Calculated properties

Calculations on AuLaSe2 (Pnnm, orthorhombic) with r2SCAN yield a unit cell volume of 229.6 Å³ and a number of formula units Z of 2. With r2SCAN+rVV10, we obtain for HgF (mercurous fluoride) (I4/mmm, tetragonal) a unit cell volume (8 atoms) of 142.2 Å³ and a volume per atom of 17.77 Å³. Calculations on Al6As2P3Sb (C2, monoclinic) with MACE-MPA-0 (machine-learned potential) yield a unit cell volume of 546.7 Å³ and a number of atoms in the cell of 24. Calculations on HgMoTe2 (P6_3/mmc, hexagonal) with r2SCAN+rVV10 yield a unit cell volume of 214.4 Å³ and a number of formula units Z of 2. With r2SCAN, we obtain for Ac3Al3Lu2O12 (Ia-3d, cubic) a unit cell volume (Z = 8) of 2259 Å³ and a volume per atom of 14.12 Å³. Calculations on K2SnF6 (potassium hexafluorostannate) (P-31m, trigonal) with HSE06 yield a unit cell volume of 163.5 Å³, a number of formula units Z of 1 and a volume per atom of 18.17 Å³. Calculations on BrSSc (Pmmn, orthorhombic) with r2SCAN+D4 yield a unit cell volume of 154.4 Å³ and a number of formula units Z of 2. Calculations on GaI2 (C2/m) with LDA yield a unit cell volume of 443.6 Å³, a number of atoms in the cell of 12 and a volume per atom of 36.97 Å³. With PBE, we obtain for CHfPTi (P4/mmm, tetragonal) a unit cell volume (4 atoms) of 57.55 Å³. Calculations on In4N4SZn (R3m, rhombohedral) with r2SCAN yield a unit cell volume (hexagonal axes, Z = 3) of 488.8 Å³ and a volume per atom of 16.29 Å³. Calculations on BaSiZn2 (R3m, rhombohedral) with PBEsol yield a unit cell volume (hexagonal axes, 12 atoms) of 274.6 Å³ and a volume per atom of 22.89 Å³. Calculations on O4SbV (P-6m2, hexagonal) with PBE+D3(BJ) yield a unit cell volume (Z = 1) of 71.76 Å³. With SevenNet-l3i5 (machine-learned potential), we obtain for B2 CuZn a unit cell volume (2 atoms) of 25.93 Å³. Calculations on HfNb3TcTi (P4mm, tetragonal) with PBEsol yield a unit cell volume (6 atoms) of 102.7 Å³. With PET-OMat-S (machine-learned potential), we obtain for Al3Cu2Rh (P4/mmm, tetragonal) a unit cell volume (6 atoms) of 80.27 Å³. Calculations on Y4NS3 (I4/mmm) with HSE12s yield a unit cell volume of 310.5 Å³ and a number of atoms in the cell of 16. With r2SCAN, we obtain for SmN (samarium nitride) (Fm-3m, cubic) a unit cell volume (8 atoms) of 129.1 Å³ and a volume per atom of 16.14 Å³. With r2SCAN, we obtain for Zr4RuPd (P4/mmm) a unit cell volume (6 atoms) of 117.2 Å³. With PET-OMat-S (machine-learned potential), we obtain for Mg2N2Zn (P-3m1, trigonal) a unit cell volume (5 atoms) of 58.13 Å³. Calculations on Zn4TeSe2S (I-4) with HSE06+D3 yield a unit cell volume of 362.2 Å³ and a number of formula units Z of 2. With r2SCAN+rVV10, we obtain for FeS4Y2 (Pnma, orthorhombic) a unit cell volume (28 atoms) of 578.5 Å³. Calculations on Ga6MnRu (Cmmm, orthorhombic) with r2SCAN yield a unit cell volume (32 atoms) of 544.3 Å³. Calculations on CuTaTi (P4/nmm, tetragonal) with PBEsol yield a unit cell volume (Z = 2) of 90.81 Å³ and a volume per atom of 15.14 Å³. With PBE+D3(BJ), we obtain for Mo4S3Se4Te (Pm, monoclinic) a unit cell volume of 231.2 Å³ and a number of formula units Z of 1.